* BiCd2O2(PO4) (P2_12_12_1, #19): r²SCAN calculated electronic band gap 3.14 eV
* TlHgOF (P21/m): r2SCAN+rVV10 V/N 18.7 Å^3/atom
* KNaS (P4/nmm, #129), temperature: 300: Boltzmann equation in PET-MAD (on a structure that the potential relaxed and DFT didn't) MLIP-BTE ⟨κ_lat⟩ at 300 K 2.50 W m-1 K-1, lattice contribution to the thermal conductivity at 300 K, maximum over all directions (Boltzmann transport, machine-learnt potential) 2.70 W m-1 K-1, LTC in the most thermally resistive direction at 300 K from the phonon Boltzmann equation with MLIP force constants 2.20 W m-1 K-1, anisotropy factor κ_lat(max)/κ_lat(min) at T = 300 K from the BTE with MLIP force constants 1.23, average isotopically pure lattice thermal conductivity at 300 K (BTE, machine-learning potential) 2.50 W m-1 K-1, phonon ⟨Γ/ω⟩ at 300 K (MLIP, BTE) 3.0 %
* Cr2O3F (P2_1, #4): r2SCAN+U crystal density 4.75 g cm⁻³, total DOS at the Fermi energy 0.306 per eV per atom